First-principles data

crystal & space group & case & functional & result \\
\hline
Ag2 Cd1 S1 Se3 Si1 & Cm & Va_S & r²SCAN+rVV10 with HSE06 band edges & PL band width W(300 K) for hole capture by the -1 state 0.27 eV \\
(0001)-oriented Nb10 Si7 surface & P-31m & terminated by half a plane of Nb over 3 Nb & r²SCAN & γ_surf 2.2 J/m2 \\
Ni7AlP2 & I4/mmm & - & r²SCAN & average QTAIM atomic volume of Ni 11.8 Å³; average QTAIM atomic volume of Al 5.4 Å³; average QTAIM atomic volume of P 12.8 Å³ \\
Ba1 O6 Pu1 Rh1 & P-31c & - & r²SCAN & mh* (ab plane) 3.5 m_e; m*h,∥c 3.3 m_e \\